We ran DFT-PBE on AlB2-type hafnium diboride (space group #191) and found that its cell volume (3 atoms) is 29.97 Å³.
When Ti2Ni2Cd (space group #127) is calculated with DFT (r2SCAN), the cell volume V (Z = 2) is 145.1 Å³.
We ran DFT (r2SCAN) on Ba2MoO4 (space group #139) and found that its conventional cell volume is 216.9 Å³ and its number of atoms in the cell is 14.
When FeB-type titanium monosilicide is calculated with DFT (r2SCAN), the cell volume V is 118.1 Å³ and the number of formula units Z is 4.
We ran DFT (r2SCAN) on Cd5SnSe4Te2 (space group #25) and found that its unit cell volume (Z = 1) is 310.3 Å³.
We ran hybrid DFT (HSE06) on Rb2CaBr4 (space group #139) and found that its conventional cell volume (14 atoms) is 560.6 Å³.
We ran DFT (r2SCAN) on Y3Sc4N7 (space group #160) and found that its unit cell volume (hexagonal axes) is 536.2 Å³, its number of formula units Z is 3 and its volume per atom is 12.77 Å³.
We ran SevenNet-0 (machine-learned potential) on Mg3NSb (space group Pm-3m) and found that its cell volume V (Z = 1) is 84.21 Å³ and its volume per atom is 16.84 Å³.
When Mg2NCl (magnesium nitride chloride) (space group #166) is calculated with DFT-PBEsol, the cell volume V (hexagonal axes) is 166.2 Å³ and the number of formula units Z is 3.
When MgZnTe2 (space group P3m1) is calculated with DFT-PBEsol, the volume of the conventional unit cell (4 atoms) is 122.5 Å³.
When Ba6MgHf(BO3)6 (space group #148) is calculated with DFT (r2SCAN), the volume of the conventional unit cell (hexagonal axes) is 1317 Å³ and the number of atoms in the cell is 96.
We ran PBE0-1/3 on AgCuCdGeS4 (space group #82) and found that its volume of the unit cell is 342.6 Å³, its number of formula units Z is 2 and its volume per atom is 21.41 Å³.
When InB3Sb2As2 (space group #160) is calculated with hybrid DFT (HSE06), the volume of the unit cell (hexagonal axes, 24 atoms) is 459.1 Å³.
We ran HSE06+D3 on C28H14S2 (space group #2) and found that its volume of the conventional unit cell (Z = 2) is 923.3 Å³ and its volume per atom is 10.49 Å³.
When Rb2TeBrCl5 (space group #107) is calculated with DFT (LDA), the unit-cell volume is 498.2 Å³ and the number of atoms in the cell is 18.
We ran DFT-PBEsol on NaGeSb (space group #186) and found that its unit-cell volume (6 atoms) is 164.6 Å³.
We ran DFT (r2SCAN) on SrCd3O4 (space group #65) and found that its volume of the conventional unit cell is 222.9 Å³ and its number of atoms in the cell is 16.
We ran DFT-PBEsol on Pb3Hf2TiO9 (space group P3m1) (remark: doubtful) and found that its unit cell volume is 201.5 Å³ and its number of atoms in the cell is 15.
When VF3 (vanadium(III) fluoride) (space group #167) is calculated with DFT-PBE, the volume of the conventional unit cell (hexagonal axes) is 324.6 Å³ and the number of formula units Z is 6.
When LiFeP3O9 (space group #1) is calculated with r2SCAN+U, the cell volume (14 atoms) is 210.1 Å³.
When TiTa2Nb3Ge3 (space group #146) is calculated with DFT (r2SCAN), the volume of the unit cell (hexagonal axes, Z = 3) is 488.2 Å³.
When IrTeF7 (space group #14) is calculated with r2SCAN+rVV10, the unit cell volume is 537.1 Å³, the number of formula units Z is 4 and the volume per atom is 14.92 Å³.
When Ba2UNiO6 (space group #225) is calculated with PBEsol+U, the unit-cell volume (40 atoms) is 563.5 Å³.
When NdErB2N4 (space group R32) is calculated with DFT (r2SCAN), the unit cell volume (hexagonal axes, Z = 9) is 830.9 Å³.